Calculated properties

When NiPdIr4Si4 (C2/m) is calculated with BEEF-vdW, the volume of the unit cell is 286.9 Å³ and the number of formula units Z is 2.
We ran r2SCAN on MnV2TeO7 (P-1) and found that its volume of the unit cell (22 atoms) is 285.1 Å³ and its volume per atom is 12.96 Å³.
We ran PBEsol on Mg2HgIn2Pb (Pm) and found that its volume of the unit cell (12 atoms) is 288.1 Å³ and its volume per atom is 24.01 Å³.
We ran PBE+D3(BJ) on SnSSe (Cm) and found that its volume of the unit cell is 431.3 Å³ and its number of formula units Z is 6.
We ran PBEsol on Li2LuBiTe4 (P2/m) and found that its volume of the unit cell (8 atoms) is 221.3 Å³ and its volume per atom is 27.66 Å³.
When Ga5PAs4 (R3m) is calculated with HSE06, the volume of the unit cell (hexagonal axes) is 672.4 Å³ and the number of formula units Z is 3.
We ran r2SCAN+U on MgNiPtO4 (Imma) and found that its volume of the unit cell is 308.6 Å³ and its number of formula units Z is 4.
When Ti2Co3Al (P4/mmm) is calculated with LDA (remark: doubtful), the volume of the unit cell is 71.37 Å³, the number of formula units Z is 1 and the volume per atom is 11.90 Å³.